Computed values

Formula  Space group  Case  experiment  Functional  Remark  Result
PdTiZr  P4/nmm  (001)-oriented surface, d_slab = 10.5 Å  -  EAM (force field)  -  surface energy 1.93 J/m2
orthorhombic perovskite TcSrO3  Pnma  double counting: following, bands: pbesol, kelvin: 600  -  PBEsol+DMFT at 600 K  -  magnetic ions' share of the states at the poorer edge of the gap by DMFT, taken as 0 if there is no gap or a wide band sets it 70 %
CdCu2SiSe3Te  Cm  -  -  PBEsol  -  lowest optical phonon at the zone centre (negative if imaginary) 42.42 cm⁻¹
Ge5Si11  P1  mobile holes (h⁺)  -  r2SCAN + spin-orbit coupling  The undoped crystal's own electrons and holes change the coefficient by 10 μV/K or more up to 10¹⁹ per cm³ at 900 K, and the second set's often at heavier doping and lower temperature too. Those values hang on the gap, and on giving electrons and holes the same relaxation time. r2SCAN usually makes a gap too narrow. HSE06 gives these bands a gap of 1.03 eV  highest power factor over relaxation time (with a coefficient of at least 100 microvolt per K, 300 K) 12 ×10¹⁰ W/(m K² s)
TcRb2I2Br4  C2/m  -  -  r2SCAN+rVV10  -  Neel temperature 29 K; mean field temperature 41 K; Curie Weiss temperature -71 K; magnon bandwidth 9.7 meV; fastest magnon speed 7.9 km/s; slowest magnon speed 3.7 km/s
RhTiZrHf  Imm2  -  -  r²SCAN  -  quadrupole coupling size (Zr) 32.2 MHz; highest NQR line (Zr) 9.63 MHz; field gradient Vzz (Ti) 2.37 ×10²¹ V/m²; field gradient's asymmetry (Ti) 0.87; quadrupole coupling size (Ti) 14.2 MHz; highest NQR line (Ti) 2.79 MHz
Al2SiO5  Cmc21  -  Al2SiO5 (andalusite, Pnnm): density 3.15 g/cm³ (specific gravity of mineral)  r²SCAN  -  density 2.60 g/cm³; energy above competing phases 70 meV/atom; cohesive energy 6.39 eV/atom
IrBaSi  Cmce  -  -  r²SCAN  -  field gradient Vzz (Ba) -9.96 ×10²¹ V/m²; field gradient's asymmetry (Ba) 0.27; quadrupole coupling size (Ba) 56.8 MHz; highest NQR line (Ba) 28.8 MHz; field gradient's asymmetry (Si) 0.98
SrPd4O8  R-3m  -  -  PBEsol+U  -  static dielectric constant 10.3
LiCa4Sc3  Cmmm  -  -  r²SCAN  -  transverse speed of sound in a polycrystal 1.985 km/s; elastic Debye temperature 209.5 K
Al4PdRu3  Pmmm  -  -  r²SCAN  -  bulk modulus 209 GPa
TiZnAs2O6  Cm  -  -  r²SCAN  -  volume 13.7 Å³/atom